Computed values

MgAs2O6 [P6_3/mcm]; DFT-r2SCAN; vibrational free energy (50 K) 84 meV/atom; vibrational free energy (100 K) 83 meV/atom; vibrational free energy (200 K) 77 meV/atom; vibrational free energy (298 K) 66 meV/atom; vibrational free energy (600 K) -1 meV/atom; vibrational free energy (1000 K) -144 meV/atom
NaP4N7 [C2/c]; DFT-r2SCAN; vibrational free energy (50 K) 112 meV/atom; vibrational free energy (100 K) 111 meV/atom; vibrational free energy (200 K) 107 meV/atom; vibrational free energy (298 K) 97 meV/atom; vibrational free energy (600 K) 42 meV/atom; vibrational free energy (1000 K) -81 meV/atom
La4Ge3S12 [R3c]; DFT-r2SCAN; vibrational free energy (50 K) 37 meV/atom; vibrational free energy (100 K) 33 meV/atom; vibrational free energy (200 K) 15 meV/atom; vibrational free energy (298 K) -14 meV/atom; vibrational free energy (600 K) -142 meV/atom; vibrational free energy (1000 K) -371 meV/atom
kiddcreekite Cu6SnWS8; DFT-r2SCAN; vibrational free energy (50 K) 38 meV/atom; vibrational free energy (100 K) 34 meV/atom; vibrational free energy (200 K) 17 meV/atom; vibrational free energy (298 K) -11 meV/atom; vibrational free energy (600 K) -136 meV/atom; vibrational free energy (1000 K) -361 meV/atom
ramsdellite TiO2 [Pnma]; DFT-r2SCAN; vibrational free energy (50 K) 73 meV/atom; vibrational free energy (100 K) 72 meV/atom; vibrational free energy (200 K) 66 meV/atom; vibrational free energy (298 K) 52 meV/atom; vibrational free energy (600 K) -24 meV/atom; vibrational free energy (1000 K) -179 meV/atom
Sc4SeS2 [R-3m]; DFT-r2SCAN; vibrational free energy (50 K) 39 meV/atom; vibrational free energy (100 K) 37 meV/atom; vibrational free energy (200 K) 23 meV/atom; vibrational free energy (298 K) -1 meV/atom; vibrational free energy (600 K) -117 meV/atom; vibrational free energy (1000 K) -329 meV/atom
Ca3Al2N4 [C2/c]; DFT-r2SCAN; vibrational free energy (50 K) 71 meV/atom; vibrational free energy (100 K) 70 meV/atom; vibrational free energy (200 K) 63 meV/atom; vibrational free energy (298 K) 48 meV/atom; vibrational free energy (600 K) -30 meV/atom; vibrational free energy (1000 K) -189 meV/atom
NaMn(SCN)3·3H2O [P-3]; r2SCAN+rVV10; vibrational free energy (50 K) 147 meV/atom; vibrational free energy (100 K) 144 meV/atom; vibrational free energy (200 K) 133 meV/atom; vibrational free energy (298 K) 116 meV/atom; vibrational free energy (600 K) 31 meV/atom; vibrational free energy (1000 K) -127 meV/atom